DFT results

Ti6NbSb (space group Amm2); r2SCAN; 3d orbital population per Ti atom (occupied states) 2.9; centre of gravity of the occupied Ti 3d states with respect to the Fermi energy -1.21 eV; 4d orbital population per Nb atom (occupied states) 4.6; centre of gravity of the occupied Nb 4d states with respect to the Fermi energy -1.40 eV; 5s orbital population per Sb atom (occupied states) 1.5; centre of gravity of the occupied Sb 5s states with respect to the Fermi energy -10.59 eV